Computed values

According to HSE06+D3, HfSe2 [P-3m1] (temperature: 300) has a lattice thermal conductivity along the most conductive direction at room temperature from the Boltzmann transport equation with HSE06 of 12.34 W/(m·K), an orientation-averaged phonon thermal conductivity at room temperature excluding phonon-isotope scattering (BTE with the HSE06 hybrid functional) of 9.42 W/(m·K), a relative weight of the four-phonon channel in the scattering of phonons that carry heat, from HSE06-based Boltzmann transport at room temperature of 5.2 %, a phonon mean-free-path at a normalised accumulated thermal conductivity of 0.5 at room temperature (Peierls–Boltzmann equation, HSE06) of 65.6 nm, a κL along a at room temperature (HSE06, BTE) of 12.34 W/(m·K) and a BTE-calculated LTC along the b axis at room temperature using HSE06 of 12.34 W/(m·K).